First-principles data

At the r2SCAN+U level, monoclinic MnMgSi2O6 (space group C2/c) shows a shear elastic modulus of 64 GPa and a Young's modulus (Y) of 161 GPa.

According to r2SCAN, rhombohedral Rb2SiAs2F12 (space group R-3) has a calculated density of 3.14 g/cm³, an energy above the convex hull of competing phases of 45 meV/atom and a cohesive energy per atom of 4.15 eV/atom.